Simulation summary

We ran r2SCAN on Al3MnMg2S8 in R-3m and found that its rms vibrational amplitude of sulfur in the c direction at 298 K is 0.101 Å and its rms displacement of S perpendicular to c at 298 K is 0.091 Å.
We ran r2SCAN on SrSeO4 in Cmcm (300 K) and found that its phonon frequency at 90% of cumulative κ_lat (grain size 100 nm) is 142 cm^-1.
We ran r2SCAN on La5MgIn6 in Immm and found that its partial DOS of La 5d states at EF per eV and La atom is 0.81, its partial DOS of La 4f states at EF per eV and La atom is 0.095, its partial DOS of In 5s states at EF per eV and In atom is 0.038 and its partial DOS of In 5p states at EF per eV and In atom is 0.32.
We ran vdW-DF2 on GaKSSe in R3m and found that its cell volume per atom is 25.9 Å3/atom.
We ran r²SCAN+rVV10 on a (102)-oriented surface of Sn2Te3 in Pnma (outermost layer Sn, subsurface Te) and found that its outward shift δz of outer Sn atoms with respect to mid-slab is -0.40 Å.
When a tetragonal AlInAs2(112) [zincblende (110)]/tetragonal CdGeAs2(110) stack, fit 3 is calculated with r²SCAN+rVV10, the ideal work of adhesion is 1.46 J/m^2, the minimum film–substrate interatomic distance is 2.43 Å and the interface dipole energy is -0.01 eV.
We ran LDA on Ag5Sr in F-43m (P = 2 GPa) (remark: without LO-TO splitting) and found that its ω_max(Γ) is 274 cm^-1.
When electrons in the conduction band of Al2SiS in I-42d is calculated with r²SCAN + SOC, the thermoelectric power at 900 K and a carrier density of 1e+18 cm⁻³ is -596 uV/K, the thermoelectric power at 900 K and a carrier density of 1e+19 cm⁻³ is -399 uV/K, the thermoelectric power at 900 K and a carrier density of 1e+20 cm⁻³ is -215 uV/K and the thermoelectric power at 900 K and a carrier density of 1e+21 cm⁻³ is -83 uV/K.
When a vacant As site in In4As3P in Pmm2 (1c site (0.5, 0, 0.25)) is calculated with r²SCAN+rVV10 with HSE06 band edges, the (1+/3+) CTL above the VBM is 0.01 eV, the (1+/3+) CTL below the CBM is 0.62 eV, the (1-/1+) CTL above the VBM is 0.51 eV and the (1-/1+) CTL below the CBM is 0.12 eV.
When Ga2BaGe2 in Cmcm is calculated with HSE06, the calculated bandgap is 0.00 eV.
We ran PET-OMat-S (machine-learned potential) on BP in P42/mnm and found that its frequency of the lowest Γ-point optical mode (negative values denote imaginary frequencies) is 95.74 cm^-1.
We ran r2SCAN on Pd4Y3Ge4 in Immm and found that its density of electronic states at εF is 0.56 per eV per atom.
We ran r2SCAN on CuInTiSe3 in P21/m and found that its elastic constant C44 is 24.2 GPa, its elastic constant C55 is 20.2 GPa, its elastic constant C66 is 26.3 GPa, its elastic constant C15 is -0.5 GPa, its elastic constant C25 is 4.0 GPa and its elastic constant C35 is 18.3 GPa.
We ran r2SCAN on Cu6Y4Rb3O4I13 in Pmma and found that its D_calc is 4.86 g/cc, its energy above the lowest-energy combination of other phases is 12 meV atom⁻¹ and its cohesive energy Ec is 3.95 eV per atom.
When Sn2Ga6Zn in C2/m is calculated with r2SCAN, the elastic constant C44 is 1.2 GPa, the elastic constant C55 is 5.9 GPa, the elastic constant C66 is 6.0 GPa, the elastic constant C15 is 2.8 GPa, the elastic constant C25 is 5.9 GPa and the elastic constant C35 is -2.2 GPa.
We ran r2SCAN on K7SrLu2B15O30 in R32 and found that its per-atom electron population of the occupied K(3p) states is 6.0, its centroid of the occupied K 3p PDOS (E_VBM = 0) is -11.39 eV, its per-atom electron population of the occupied Lu(5d) states is 1.2, its centroid of the occupied Lu 5d PDOS (E_VBM = 0) is -2.73 eV, its per-atom electron population of the occupied Lu(4f) states is 14 and its centroid of the occupied Lu 4f PDOS (E_VBM = 0) is -1.14 eV.